{"compound": "InZn3AgS5(021) surface", "space_group": "P1, no. 1", "system": "outermost layer InZn3AgS5, subsurface S, from the bulk band edges", "method": "HSE06", "surface electron affinity χ [eV]": 4.19}
{"compound": "SnHfCa2N4(111) surface", "space_group": "P2/m, no. 10", "system": "outermost layer 2 N, subsurface Ca2HfSn, from the bulk band edges", "method": "r²SCAN", "surface electron affinity χ [eV]": 2.20}
{"compound": "Cd2Hg3STe4", "space_group": "Cm", "system": "(010) surface, 9.0 Å film", "method": "r²SCAN+D4", "surface electron affinity χ [eV]": 4.12}
{"compound": "NdKGeS4(10-4) surface", "space_group": "P21, no. 4", "system": "outermost layer K (out of K2Nd2Ge2), subsurface S, half a plane of K2Nd2Ge2, 3 S, S, 3 S, KNd2Ge2 (out of K2Nd2Ge2) and 3 S, from the bulk band edges", "method": "HSE06", "remark": "4f levels left out", "surface electron affinity χ [eV]": 1.31}
{"compound": "RhPS", "space_group": "Pca21", "system": "(001) surface, ending in S over Rh, from the bulk band edges", "method": "HSE06", "surface electron affinity χ [eV]": 3.63}
{"compound": "sodium metathioborate (NaBS2)", "space_group": "R-3c, no. 167", "system": "(11-20) face, outermost layer Na2S, subsurface S, from the bulk band edges", "method": "HSE06", "surface electron affinity χ [eV]": 1.58}
{"compound": "CdZnS2", "space_group": "P-4m2", "system": "(001) surface, ending in half a plane of Cd over S, from the bulk band edges", "method": "r²SCAN", "surface electron affinity χ [eV]": 3.62}
{"compound": "barium orthogermanate (Ba2GeO4)", "space_group": "P21/c, no. 14", "system": "(011) face, outermost layer 2 O, subsurface Ba, from the bulk band edges", "method": "HSE06", "surface electron affinity χ [eV]": 0.14}
{"compound": "Cs2RbCo(CN)6", "space_group": "P21/c", "system": "(010) surface, ending in N (out of CN2) over CN (out of CN2), C, Cs, N, C, RbCo, C, N, Cs, C, CN2, CN2 and C, from the bulk band edges", "method": "r²SCAN", "surface electron affinity χ [eV]": 2.69}
{"compound": "Sb6Se2Te7", "space_group": "Cm", "system": "sheet, 2 layers", "method": "r²SCAN+D3(BJ)", "remark": "doubtful", "surface electron affinity χ [eV]": 4.23}
{"compound": "PZT 50/50 (Pb2ZrTiO6)", "space_group": "P4mm, no. 99", "system": "(110) face, outermost layer Pb2O2, subsurface ZrTiO4, from the bulk band edges", "method": "HSE06", "surface electron affinity χ [eV]": 1.99}
{"compound": "LiGeBiTe3(11-20) surface", "space_group": "P3m1, no. 156", "system": "4.3 Å film", "method": "PBEsol", "surface electron affinity χ [eV]": 3.55}
{"compound": "RbC2N7O6(100) surface", "space_group": "P-1, no. 2", "system": "outermost layer half a plane of O, subsurface O, from the bulk band edges", "method": "HSE06", "surface electron affinity χ [eV]": 4.39}
{"compound": "Ta3InO9(001) surface", "space_group": "P21/m, no. 11", "system": "outermost layer 2 O, subsurface In, from the bulk band edges", "method": "HSE06", "surface electron affinity χ [eV]": 3.85}
{"compound": "Ga2SiSe", "space_group": "I-42d", "system": "(110) surface, 8.0 Å film", "method": "optPBE-vdW", "surface electron affinity χ [eV]": 4.21}
{"compound": "Ti2HfSr3O9(10-10) surface", "space_group": "P-3m1, no. 164", "system": "outermost layer half a plane of O, subsurface SrTiO, 2 O and SrHfO, from the bulk band edges", "method": "HSE06", "surface electron affinity χ [eV]": 3.65}
{"compound": "Ni3CuO4(010) surface", "space_group": "Cmmm, no. 65", "system": "outermost layer CuNiO2, subsurface O, from the bulk band edges", "method": "HSE06", "surface electron affinity χ [eV]": 2.13}
{"compound": "orthorhombic yttrium chromite(100) surface", "system": "outermost layer 2 O, subsurface Y, from the bulk band edges", "method": "HSE06", "surface electron affinity χ [eV]": 2.00}
{"compound": "AlGeTe3(10-13) surface", "space_group": "P-31m, no. 162", "system": "outermost layer Te, subsurface Te, half a plane of Ge, Te, Al, Te and Te, from the bulk band edges", "method": "r²SCAN+rVV10", "surface electron affinity χ [eV]": 4.19}
{"compound": "BaMoP2O8(110) surface", "space_group": "P-1, no. 2", "system": "outermost layer O, subsurface O, from the bulk band edges", "method": "r²SCAN+U", "surface electron affinity χ [eV]": 5.00}
{"compound": "CaCu2GeS4", "space_group": "I-42m", "system": "(100) surface, 11.6 Å film", "method": "r²SCAN+rVV10", "surface electron affinity χ [eV]": 3.56}
{"compound": "SnAuF6(010) surface", "space_group": "P-1, no. 2", "system": "outermost layer F, subsurface F and F, from the bulk band edges", "method": "HSE06", "surface electron affinity χ [eV]": 6.40}
{"compound": "VNaCs2O4(010) surface", "space_group": "P21/m, no. 11", "system": "12.3 Å film", "method": "HSE06", "surface electron affinity χ [eV]": 0.97}
{"compound": "Mo2CaSrO8(110) surface", "space_group": "I-4m2, no. 119", "system": "outermost layer 2 O, subsurface SrMo, from the bulk band edges", "method": "r²SCAN", "surface electron affinity χ [eV]": 3.53}
{"compound": "K2Co(CO3)2·4H2O(100) surface", "space_group": "P21/c, no. 14", "system": "outermost layer H, subsurface O, from the bulk band edges", "method": "r²SCAN+U+rVV10", "surface electron affinity χ [eV]": 1.50}
{"compound": "RbSbO2(010) surface", "space_group": "C2/c, no. 15", "system": "outermost layer Rb, subsurface Sb, from the bulk band edges", "method": "r²SCAN", "surface electron affinity χ [eV]": 1.30}
{"compound": "MgVO3", "space_group": "Cmcm", "system": "(101) surface, ending in MgVO3 over MgVO3, from the bulk band edges", "method": "HSE06", "surface electron affinity χ [eV]": 1.93}
{"compound": "Cs2AgCl7", "space_group": "I4/mmm", "system": "(010) surface, 11.3 Å film", "method": "HSE06", "surface electron affinity χ [eV]": 5.80}
{"compound": "PdGdKO3(001) surface", "space_group": "C2/m, no. 12", "system": "outermost layer K, subsurface O, from the bulk band edges", "method": "r²SCAN", "surface electron affinity χ [eV]": 1.38}
{"compound": "Na3GaF6", "space_group": "P21/c", "system": "(010) surface, ending in F over F, from the bulk band edges", "method": "HSE06", "surface electron affinity χ [eV]": 1.97}
{"compound": "PbNiF6(10-10) surface", "space_group": "R-3, no. 148", "system": "4.5 Å film", "method": "HSE06", "surface electron affinity χ [eV]": 5.92}
{"compound": "Cs3Tl2Cl9", "space_group": "R-3c", "system": "(10-11) surface, ending in Cl (out of CsCl3) over CsCl2 (out of CsCl3) and Tl, from the bulk band edges", "method": "HSE06", "surface electron affinity χ [eV]": 4.84}